At the PBE0 level, indium substituting for hafnium complexed with strontium substituting for hafnium in baddeleyite-type hafnium(IV) oxide (remark: the host may rearrange around In_Hf–Sr_Hf(-1); the host may rearrange around Sr_Hf(0)) shows a binding energy ((In_Hf-Sr_Hf) (q = -1) formed from In_Hf (q = -1) + Sr_Hf (q = 0), energy released on pairing) of 0.65 eV.
At the HSE06 hybrid DFT level, a vacant silicon site complexed with a hydrogen interstitial in α-quartz silicon(IV) oxide [P3221, #154] (remark: v_Si(-3) may not be converged) shows a binding energy ((Vac_Si-H_i) (q = -2) formed from Vac_Si (q = -3) + H_i (q = +1), energy released on pairing) of 5.62 eV.
At the r2SCAN meta-GGA level, titanium substituting for gallium complexed with zinc substituting for gallium in monoclinic gallium sesquioxide shows a binding energy ((Ti_Ga-Zn_Ga) (q = +2) formed from Ti_Ga (q = +1) + Zn_Ga (q = +1), energy released on pairing) of -0.12 eV, a binding energy ((Ti_Ga-Zn_Ga) (q = +1) formed from Ti_Ga (q = +1) + Zn_Ga (q = 0), energy released on pairing) of 0.21 eV, a binding energy ((Ti_Ga-Zn_Ga) (q = 0) formed from Ti_Ga (q = +1) + Zn_Ga (q = -1), energy released on pairing) of 0.61 eV and a binding energy ((Ti_Ga-Zn_Ga) (q = -1) formed from Ti_Ga (q = 0) + Zn_Ga (q = -1), energy released on pairing) of 0.10 eV.